DFT results

We ran DFT (r2SCAN) on SrTb2O4 in Pnma and found that its stiffness coefficient c11 is 156 GPa, its stiffness coefficient c12 is 75.3 GPa, its stiffness coefficient c13 is 54.1 GPa, its stiffness coefficient c22 is 279 GPa, its stiffness coefficient c23 is 90.5 GPa and its stiffness coefficient c33 is 224 GPa.
We ran r²SCAN+rVV10 on Sc5SnTe5 in C2/m and found that its stiffness coefficient c44 is 27.3 GPa, its stiffness coefficient c55 is 46.3 GPa, its stiffness coefficient c66 is 27.0 GPa, its stiffness coefficient c15 is -13.6 GPa, its stiffness coefficient c25 is 0.5 GPa and its stiffness coefficient c35 is 14.2 GPa.